{"compound": "Cu2CdSiS3Se", "space_group": "Cm", "method": "r2SCAN", "unit cell volume [Å³]": 317.9, "number of atoms in the cell": 16}
{"compound": "PaCBr", "space_group": "Pmmn, orthorhombic", "method": "r2SCAN+rVV10", "unit cell volume [Å³]": 152.0, "number of formula units Z": 2, "volume per atom [Å³]": 25.33}
{"compound": "Mg2ZnSe2Te", "space_group": "I-4m2, tetragonal", "method": "PET-MAD-S 1.6 (machine-learned potential)", "unit cell volume [Å³]": 327.4, "number of formula units Z": 2}
{"compound": "RuCo3GeSi3", "space_group": "R3, rhombohedral", "method": "PET-OMat-S (machine-learned potential)", "unit cell volume (hexagonal axes) [Å³]": 285.2, "number of atoms in the cell": 24, "volume per atom [Å³]": 11.89}
{"compound": "CsK2I3", "space_group": "P-3m1, trigonal", "method": "AM05", "unit cell volume [Å³]": 300.6, "number of formula units Z": 1}
{"compound": "LaScAsTe", "space_group": "R3m, rhombohedral", "method": "OFR2", "unit cell volume (hexagonal axes, 12 atoms) [Å³]": 316.7}
{"compound": "BaSi2", "space_group": "P4_332, cubic", "method": "PBE", "unit cell volume [Å³]": 308.2, "number of atoms in the cell": 12}
{"compound": "PtTeS4", "space_group": "P-1, triclinic", "method": "r2SCAN+D3(BJ)", "unit cell volume (Z = 1) [Å³]": 131.3}
{"compound": "V3CrO8", "space_group": "Cmmm, orthorhombic", "method": "MACE-MPA-0 (machine-learned potential)", "unit cell volume [Å³]": 245.5, "number of atoms in the cell": 24}
{"compound": "MnGeO3(SO4)", "space_group": "P-3", "method": "r2SCAN+rVV10", "unit cell volume [Å³]": 209.8, "number of formula units Z": 2}
{"compound": "Ti3C2P", "space_group": "P6_3/mmc, hexagonal", "method": "revTPSS", "unit cell volume [Å³]": 139.9, "number of formula units Z": 2}
{"compound": "VO(AsO4)·2H2O", "space_group": "Pc, monoclinic", "method": "r2SCAN+D4", "unit cell volume [Å³]": 296.1, "number of atoms in the cell": 26, "volume per atom [Å³]": 11.39}
{"compound": "CuGaSi2P4", "space_group": "I-4, tetragonal", "method": "r2SCAN+rVV10", "unit cell volume (Z = 2) [Å³]": 292.0}
{"compound": "AgSbSe2", "space_group": "P4/mmm, tetragonal", "method": "LDA", "unit cell volume (4 atoms) [Å³]": 90.70}
{"compound": "SrPbP", "space_group": "P4/nmm, tetragonal", "method": "PBEsol", "unit cell volume [Å³]": 174.5, "number of atoms in the cell": 6, "volume per atom [Å³]": 29.08}
{"compound": "Mo2RhNi", "space_group": "Pmmm, orthorhombic", "method": "PET-OMAD-S (machine-learned potential)", "unit cell volume (Z = 1) [Å³]": 54.17, "volume per atom [Å³]": 13.54}
{"compound": "MnGeS4", "space_group": "C2/m", "method": "r2SCAN+rVV10", "unit cell volume (12 atoms) [Å³]": 229.2}
{"compound": "VMn2As", "space_group": "Fm-3m, cubic", "method": "r2SCAN", "unit cell volume [Å³]": 228.3, "number of atoms in the cell": 16, "volume per atom [Å³]": 14.27}
{"compound": "SrPdAgSi2", "space_group": "I-4m2, tetragonal", "method": "PBEsol", "unit cell volume (Z = 2) [Å³]": 187.1}
{"compound": "Au4Cd3Zn", "space_group": "Pmma, orthorhombic", "method": "r2SCAN", "unit cell volume [Å³]": 288.3, "number of formula units Z": 2}
{"compound": "Eu2IrAl3", "space_group": "P6_3/mmc, hexagonal", "method": "PBE+U", "unit cell volume (12 atoms) [Å³]": 253.9}
{"compound": "AuCuCoSn", "space_group": "Pmmm", "method": "r2SCAN", "unit cell volume [Å³]": 59.17, "number of atoms in the cell": 4}
{"compound": "Na2PmErTe4", "space_group": "P2/m, monoclinic", "method": "r2SCAN+rVV10", "unit cell volume (8 atoms) [Å³]": 251.8, "volume per atom [Å³]": 31.48}
{"compound": "antifluorite Mg2Sn", "space_group": "Fm-3m, cubic", "method": "r2SCAN", "unit cell volume [Å³]": 309.0, "number of formula units Z": 4, "volume per atom [Å³]": 25.75}
{"compound": "Sn2PbSi", "space_group": "I-42d, tetragonal", "method": "r2SCAN", "unit cell volume [Å³]": 516.1, "number of formula units Z": 4}
{"compound": "spinel CdGa2O4", "space_group": "Fd-3m, cubic", "method": "BEEF-vdW", "unit cell volume [Å³]": 676.1, "number of atoms in the cell": 56}
{"compound": "Ge3SnSi2N8", "space_group": "Pm, monoclinic", "method": "PET-MAD-S 1.6 (machine-learned potential)", "unit cell volume (14 atoms) [Å³]": 171.8, "volume per atom [Å³]": 12.27}
{"compound": "GaBAs2", "space_group": "P-6m2, hexagonal", "method": "r2SCAN+rVV10", "unit cell volume (Z = 1) [Å³]": 91.06, "volume per atom [Å³]": 22.77}
{"compound": "Hf2ON2", "space_group": "P-3m1, trigonal", "method": "r2SCAN", "unit cell volume [Å³]": 59.10, "number of formula units Z": 1}
{"compound": "Y2CrO6", "space_group": "Pnma, orthorhombic", "method": "r2SCAN", "unit cell volume (Z = 4) [Å³]": 479.5, "volume per atom [Å³]": 13.32}
{"compound": "Be2Ge", "space_group": "Fm-3m, cubic", "method": "PBEsol", "unit cell volume (12 atoms) [Å³]": 151.6}
{"compound": "Pb5ZnTe6", "space_group": "C2/m, monoclinic", "method": "PBEsol", "unit cell volume (24 atoms) [Å³]": 757.4}